Calculated properties

- BrMgNSr (R-3m, #166): DFT-LDA cell volume (hexagonal axes) 448.0 Å³, number of formula units Z 6, volume per atom 18.67 Å³
- MgS3Si (P2_1/m, #11): r2SCAN+rVV10 unit cell volume 214.7 Å³, number of atoms in the cell 10
- PtSiV (P6_3/mmc, #194): HSE unit cell volume 85.79 Å³, number of atoms in the cell 6, volume per atom 14.30 Å³
- GdNiBi2 (P4/nmm): PET-OMat-S (machine-learned potential) unit cell volume 197.9 Å³, number of atoms in the cell 8
- spinel cadmium indate: r2SCAN+rVV10 unit cell volume 771.7 Å³, number of formula units Z 8, volume per atom 13.78 Å³
- barium (Im-3m, #229): GGA-PBEsol volume of the unit cell (2 atoms) 117.1 Å³, volume per atom 58.57 Å³
- AsC2GaV4 (P-6m2, #187): optB88-vdW cell volume V (Z = 1) 95.95 Å³
- Pb2HgS3 (P3m1): GGA-PBEsol unit cell volume 368.6 Å³, number of formula units Z 2, volume per atom 30.71 Å³
- antifluorite sodium oxide: PET-OMat-S+D3(BJ) (machine-learned potential) unit cell volume 165.3 Å³, number of atoms in the cell 12
- Ir5PdZr6 (P2/m, #10): r²SCAN unit cell volume (12 atoms) 214.9 Å³, volume per atom 17.91 Å³
- Ti5Rh6Sn (Immm): r²SCAN cell volume (24 atoms) 361.2 Å³
- rock salt lutetium nitride: rVV10 unit cell volume (Z = 4) 110.0 Å³